First-principles data

formula  symmetry  method  mean formation energy of a set of vacancies [eV]
Y-Pt-Sn compound YPtSn  P-62m  r²SCAN  1.67